We ran PBEsol on gallium(III) phosphide (GaP) (Cmc2₁) and found that its direction-averaged CLTE at room temperature is 4.371 ppm/°C, its Grüneisen coefficient at a temperature of 300 K is 0.620, its isobaric heat capacity at room temperature is 43.76 J/(mol K) and its standard entropy at 298.15 K is 53.04 J/(mol K). When GaP (F-43m) is measured, the Grüneisen parameter is 0.76 (high-temperature value, thermal expansion). When GaP (cubic, F-43m) is measured, the standard entropy is 52.3 J/(mol K) (298 K). When GaP (zincblende, F-43m) is measured, the linear thermal expansion coefficient is 5.3 10⁻⁶/K (300 K) and the heat capacity is 43.903 J/(mol K) (300 K).